hybrid DFT (HSE06) predicts that Ca4Mn3TiO10 (P1) has a theoretical energy gap for one spin direction of 2.80 eV.
r2SCAN+rVV10 gives Ta2Sb2S7 (Imm2) an average volume per atom of 25 Å³ per atom.
r2SCAN+rVV10 gives CuMo6Se6 (C2/m) a real part of the relative permittivity at 633 nm of 18 and an imaginary part of the relative permittivity at 633 nm of 8.8.
r2SCAN+rVV10 gives BaYAgTe3 (Cmcm) a vib. free energy (50 K) of 16 meV/atom, a vib. free energy (100 K) of 8 meV/atom, a vib. free energy (200 K) of -23 meV/atom, a vib. free energy (298 K) of -66 meV/atom, a vib. free energy (600 K) of -242 meV/atom and a vib. free energy (1000 K) of -535 meV/atom.